Calculated properties

Fe1 S2 Sc6 (space group P-62m, No. 189); DFT (r2SCAN); volume of the conventional unit cell: 167.9 Å³; number of atoms in the cell: 9; volume per atom: 18.66 Å³
Al1 In2 Te4 (space group I-4, No. 82); DFT-PBEsol; volume of the unit cell: 484.5 Å³; number of formula units Z: 2; volume per atom: 34.61 Å³